Simulation summary

Calculations on monoclinic NbZrSr2Rb4O7N in #7 with an estimate of Ce³⁺'s light (r2SCAN+U ΔSCF and a learned potential's force constants, scaled to measurement) yield a predicted energy of the 5d–4f luminescence of Ce³⁺ of 1.78 eV.